Task: estimate the r2SCAN result for PrHo3S6 [P21/m] (T = 300 K).
Answer: frequency below which heat is carried in 100 nm grains (50%) 58 cm-1 and frequency below which heat is carried in 100 nm grains (90%) 114 cm-1

Q: What does r2SCAN give for ZnAlON [Pca21] (T = 300 K)?
A: The frequency below which heat is carried in 100 nm grains (50%) is 163 cm-1 and the frequency below which heat is carried in 100 nm grains (90%) is 339 cm-1.

Task: estimate the r2SCAN+U result for SrBiMnFeO6 [R3] (T = 300 K).
Answer: frequency below which heat is carried in 100 nm grains (50%) 59 cm-1 and frequency below which heat is carried in 100 nm grains (90%) 269 cm-1

Task: estimate the r2SCAN result for alpha-Zr2N2S (T = 300 K).
Answer: frequency below which heat is carried in 100 nm grains (50%) 138 cm-1 and frequency below which heat is carried in 100 nm grains (90%) 267 cm-1

Q: What does r2SCAN give for SrTiIrO6 [P312] (T = 600 K)?
A: The frequency below which heat is carried in 100 nm grains (50%) is 60 cm-1 and the frequency below which heat is carried in 100 nm grains (90%) is 162 cm-1.

Q: What does r2SCAN give for BiRuTe [P21/c] (T = 300 K)?
A: The frequency below which heat is carried in 100 nm grains (50%) is 61 cm-1 and the frequency below which heat is carried in 100 nm grains (90%) is 125 cm-1.

Task: estimate the r2SCAN+rVV10 result for Ge3TeSe2 [P3m1] (T = 300 K).
Answer: frequency below which heat is carried in 100 nm grains (50%) 61 cm-1 and frequency below which heat is carried in 100 nm grains (90%) 131 cm-1

Task: estimate the r2SCAN+rVV10 result for CoPt3O8 [R-3m] (T = 600 K).
Answer: frequency below which heat is carried in 100 nm grains (50%) 111 cm-1 and frequency below which heat is carried in 100 nm grains (90%) 228 cm-1